Simulation summary

Within r2SCAN, tetragonal Nd2ThPN5 (space group I4/mcm) is found to have a volume per atom of 13.4 Å³/atom.
Within HISS, Ba3BiAs4 (space group Immm) (remark: without LO-TO splitting) is found to have a maximum zone-center phonon frequency (no LO-TO splitting) of 255 cm⁻¹.
Within r²SCAN+rVV10, glassy Si-Zr-O-N (cation ratio Si:Zr = 92:8, N/(N+O) = 0.84) (remark: a learned potential made the glass) is found to have an electronic contribution to the dielectric constant of 4.12 and a static dielectric constant ε0 of 9.03.
orthorhombic SrIr2Zn3 (space group Cmcm) was studied in r2SCAN, where its elastic stiffness constant C11 equals 131 GPa, its elastic stiffness constant C12 equals 58.6 GPa, its elastic stiffness constant C13 equals 61.4 GPa, its elastic stiffness constant C22 equals 176 GPa, its elastic stiffness constant C23 equals 112 GPa and its elastic stiffness constant C33 equals 177 GPa.